Computed values

Compound  Space group  Case  Theory  Remark  Result
monoclinic In₂CdTe₂Se₂  C2, monoclinic  -  r2SCAN  -  orientationally averaged effective hole mass (harmonic average) 0.260 mₑ; maximum phonon frequency at Γ (simulation cell) 198.0 cm-1
wurtzite ZnTe  P63mc  N on Te's site, in the growth that favours it most  r2SCAN+rVV10 with HSE06 band edges  -  energy of formation for net charge 0 with the electron chemical potential at the VBM 2.62 eV; energy of formation for net charge -1 with the electron chemical potential at the VBM 2.71 eV
P63/mmc Ti(0001) on I-42d ZnGeP2(110)  -  -  r2SCAN+rVV10  -  shortest interatomic distance across the interface 2.39 angstrom; interface dipole barrier -0.0789 eV
crystalline Pd on amorphous ZrO2 with 2 O/nm² between them  -  -  r2SCAN with HSE06 band edges  a learned potential made the glass; doubtful  p-SBH 2.334 eV